Task: estimate the r2SCAN+rVV10 result for Nb0.78Ga0.15Ti0.07O2.315 glass (remark: a learned potential made the glass; the cells have voids).
Answer: vibrational entropy S_vib at 300 K 2.32 k_B per atom and zero-point energy per atom 72.1 meV atom⁻¹

Q: What does r²SCAN give for B13Co82Fe5 glass (remark: a learned potential made the glass)?
A: The vibrational entropy S_vib at 300 K is 3.24 k_B per atom and the zero-point energy per atom is 44.0 meV atom⁻¹.

Task: estimate the r²SCAN result for amorphous Ta70C30 (remark: a learned potential made the glass).
Answer: vibrational entropy S_vib at 300 K 3.49 k_B per atom and zero-point energy per atom 50.3 meV atom⁻¹

Q: What does r2SCAN+rVV10 give for amorphous B37N31Si17H15 at 2.636 g/cm³ (remark: a learned potential made the glass)?
A: The vibrational entropy S_vib at 300 K is 0.945 k_B per atom and the zero-point energy per atom is 145 meV atom⁻¹.

Q: What does r2SCAN+rVV10 give for Ge38In10Se52 glass (remark: a learned potential made the glass)?
A: The vibrational entropy S_vib at 300 K is 4.93 k_B per atom and the zero-point energy per atom is 25.3 meV atom⁻¹.

Q: What does r2SCAN+rVV10 give for Sn0.58In0.31Ge0.11O1.845 glass (remark: a learned potential made the glass)?
A: The vibrational entropy S_vib at 300 K is 2.43 k_B per atom and the zero-point energy per atom is 67.8 meV atom⁻¹.

Q: What does r2SCAN+rVV10 give for Ge11S8Se81 glass (remark: a learned potential made the glass)?
A: The vibrational entropy S_vib at 300 K is 5.10 k_B per atom and the zero-point energy per atom is 27.3 meV atom⁻¹.

Task: estimate the r²SCAN result for B16Fe68Mo2Ni12Si2 glass (remark: a learned potential made the glass).
Answer: vibrational entropy S_vib at 300 K 3.13 k_B per atom and zero-point energy per atom 46.3 meV atom⁻¹

Task: estimate the r²SCAN result for Fe63Nb8P15Ta14 glass (remark: a learned potential made the glass).
Answer: vibrational entropy S_vib at 300 K 3.64 k_B per atom and zero-point energy per atom 37.1 meV atom⁻¹

Task: estimate the r2SCAN+rVV10 result for amorphous Si43Se57 (remark: a learned potential made the glass).
Answer: vibrational entropy S_vib at 300 K 3.88 k_B per atom and zero-point energy per atom 42.4 meV atom⁻¹

Q: What does r2SCAN+rVV10 give for Hf0.5W0.27La0.23O2.155 glass (remark: a learned potential made the glass)?
A: The vibrational entropy S_vib at 300 K is 2.62 k_B per atom and the zero-point energy per atom is 67.1 meV atom⁻¹.

Task: estimate the r2SCAN+rVV10 result for Hf0.5Mg0.26Al0.24OxNy glass (N/(N+O) = 0.5) (remark: a learned potential made the glass).
Answer: vibrational entropy S_vib at 300 K 2.19 k_B per atom and zero-point energy per atom 73.8 meV atom⁻¹

Task: estimate the r2SCAN+rVV10 result for Zr0.41Hf0.37Ge0.22O2 glass (remark: a learned potential made the glass).
Answer: vibrational entropy S_vib at 300 K 2.30 k_B per atom and zero-point energy per atom 70.5 meV atom⁻¹

Task: estimate the r2SCAN+rVV10 result for Ge25Sb16Se59 glass (remark: a learned potential made the glass).
Answer: vibrational entropy S_vib at 300 K 5.03 k_B per atom and zero-point energy per atom 25.5 meV atom⁻¹

Task: estimate the r2SCAN+rVV10 result for Ge25Se38Te37 glass (remark: a learned potential made the glass).
Answer: vibrational entropy S_vib at 300 K 5.30 k_B per atom and zero-point energy per atom 24.3 meV atom⁻¹

Q: What does r²SCAN give for Co79Fe11Y10 glass (remark: a learned potential made the glass)?
A: The vibrational entropy S_vib at 300 K is 3.79 k_B per atom and the zero-point energy per atom is 33.9 meV atom⁻¹.